DFT results

orthorhombic Pt$_{8}$CoFe$_{2}$Mn (Pmm2, no. 25) | MACE-MPA-0 (machine-learned potential) | volume of the unit cell 176.6 Å³ | number of atoms in the cell 12 | volume per atom 14.72 Å³
tetragonal ordered Sn$_{0.5}$Ge$_{0.5}$ (I-4m2, no. 119) | GFN1-xTB (tight binding) | cell volume V (12 atoms) 342.6 Å³ | volume per atom 28.55 Å³
rocksalt HfN (Fm-3m, no. 225) | HSE06+D3 | unit cell volume 89.92 Å³ | number of formula units Z 4
cubic NbAlMg$_{2}$O$_{6}$ (Fm-3m, no. 225) | LDA | unit cell volume 420.3 Å³ | number of formula units Z 4 | volume per atom 10.51 Å³
orthorhombic WTaZr$_{2}$Si$_{2}$ (Pmn2$_{1}$, no. 31) | GGA-PBEsol | volume of the unit cell 204.5 Å³ | number of atoms in the cell 12 | volume per atom 17.04 Å³
tetragonal Pd$_{2}$LaSiP (I4mm, no. 107) | r²SCAN | unit cell volume 179.4 Å³ | number of atoms in the cell 10
LiGaO2 (I-42d) | PET-OMAD-S (machine-learned potential) | cell volume V (16 atoms) 172.3 Å³ | volume per atom 10.77 Å³
tetragonal TiMg$_{4}$Sc$_{5}$ (P4/mmm, no. 123) | r²SCAN | unit cell volume 228.7 Å³ | number of formula units Z 1 | volume per atom 22.87 Å³